DFT results

Q: What does DFT-PBEsol give for Rb3VO4 (P-43m)?
A: The unit cell volume (8 atoms) is 177.6 Å³.

Task: estimate the PET-OMAD-S (machine-learned potential) result for Hf₄NbC₂N₃ (I4mm).
Answer: unit-cell volume 230.0 Å³ and number of atoms in the cell 20